At the DFT (LDA) level, Ge-site P (P_{Ge}) (site 2 of 3) in Ge3Sn2 (space group C2/m) (1 in 18) shows a N(E) within ~0.4 eV of E_F of 0.178 states/eV per atom. At the DFT-r2SCAN level, LiTlBi2O6 (space group R3) shows an average QTAIM atomic volume of Li of 3.5 Å^3, an average QTAIM atomic volume of Tl of 16.4 Å^3, an average QTAIM atomic volume of Bi of 15.4 Å^3 and an average QTAIM atomic volume of O of 14.7 Å^3. At the HSE06 + SOC level, BaCuSTe2Y (space group Cmcm) shows an intrinsic Seebeck coefficient at 600 K with DOS scattering of -431 μV/K and an intrinsic Seebeck coefficient at 900 K with DOS scattering of -382 μV/K. At the DFT-r2SCAN level, Ir-site Ag (Ag_{Ir}) (next to 12 Ir) in Ir7Nb (space group Fm-3m) (1 in 28) shows a N(E) within ~0.4 eV of E_F of 0.690 states/eV per atom. At the DFT-HSE06 level, the La-Al pair (La_{Hf}–Al_{Hf}) in monoclinic hafnium(IV) oxide (space group P21/c) (remark: the host may rearrange around Al_Hf–La_Hf(0)) shows a metastable acceptor ionization energy (0/-1) of 1.70 eV and a metastable (0/-1) level's depth below the conduction band minimum of 3.98 eV. According to r²SCAN+rVV10 with HSE06 band edges, cubic SrF2(110) with a cubic Ca3BiN(110) overlayer has a valence-band edge of Ca3BiN above that of SrF2 of 7.39 eV and a conduction-band edge of Ca3BiN above that of SrF2 of -0.970 eV. According to r²SCAN+U, Nb2O9Sr3V (space group P-3m1) has a cell volume per atom of 12.8 Å³ per atom. At the DFT-HSE06 level, O-site Cl (Cl_{O}) in non-crystalline O60La20Al20 (mean over sites) (remark: this method missed its lab check; a learned potential made the glass; only 1 of 6 sites gave a value) shows a 0 → -1 charge transition level above the valence band top, atoms fixed in the relaxed structure of charge state 0 of 5.46 eV and a vertical transition level (0 → -1), depth below the conduction band minimum of -0.26 eV. At the DFT-r2SCAN level, Ag4SrZn2 (space group I4/mmm) shows a lightness (L*) of 89, an a* of -1, a b* coordinate in CIELAB colour space of 3 and a CIELAB chroma C* of 3. According to DFT-r2SCAN, Al4BSb5 (space group I-4) has a calculated bandgap energy of 1.30 eV. At the DFT-r2SCAN level, HfZr3 (space group Pmmn) shows a bare Drude plasma energy of 3.87 eV, an unscreened plasma energy (minimum over polarisation directions) of 3.71 eV, a lowest plasmon energy ħω_pl of 7.91 eV, a plasmonic quality factor −ε_1/ε_2 at 633 nm of 0.07, an α_s (opaque sample) of 38 % and a luminous transmittance of a 10 nm thick film of 15 %. At the Boltzmann equation in PET-MAD, on a structure that the potential relaxed and DFT didn't level, BiCs2Li (space group P63/mmc) (temperature: 300) shows a Tr(κ_L)/3 at room temperature (BTE, ML interatomic potential) of 0.60 W/m·K, a κ_L along the highest-κ_L direction (BTE, MLIP, 300 K) of 0.66 W/m·K, a lowest principal lattice thermal conductivity (LTC) at room temperature from a phonon BTE calculation with a machine learning potential (MLP) of 0.57 W/m·K, a MLIP-based Boltzmann-transport lattice thermal conductivity anisotropy (highest/lowest direction) at room temperature of 1.16, an average lattice thermal conductivity without isotope scattering at room temperature from the Boltzmann transport equation with a machine-learned interatomic potential of 0.60 W/m·K and a phonon ⟨Γ/ω⟩ at room temperature (MLIP, BTE) of 6.67 %. At the DFT-r2SCAN level, In2RhZr (space group I4/mmm) shows an occupation n_5p per In atom of 2.1 and a normalized first moment of the occupied In 5p projected density of states about E_F of -3.47 eV. At the DFT-r2SCAN level, CuGeIrS4 (space group Imma) shows a single-crystal elastic constant C44 of 75.7 GPa, a single-crystal elastic constant C55 of 71.7 GPa and a single-crystal elastic constant C66 of 47.6 GPa. At the r²SCAN+rVV10 level, Ce3Na5Se8 (space group R-3m) shows a plasma frequency ω_p of 0.12 eV, a Fermi velocity v_F (rms) of 0.10 ×10⁵ m/s, a figure of merit ρ_0λ of 419 ×10⁻¹⁶ Ω m², a lowest free-carrier plasma energy of 0.01 eV, a largest principal plasma frequency of 0.14 eV and a product of bulk resistivity and mean free path (ρ_0λ) along the optimal axis of 283 ×10⁻¹⁶ Ω m². According to DFT-r2SCAN, Mg3ZnSe3Te (space group Pm) (on the lattice of Cd3ZnSe3Te) has a min. optical phonon freq. at Γ (imag. as negative) of 53.77 cm-1.